OsNa$_3$O$_5$ (#152)
functional: r²SCAN
atomic volume: 13.0 Å³/atom